Computed values

Compound	Space group	Functional	Debye temperature (elastic) [K]
Na5H4Cl	Immm, orthorhombic	HSE06	428.6
Al2CuAgS4	I-4, tetragonal	PBEsol	338.6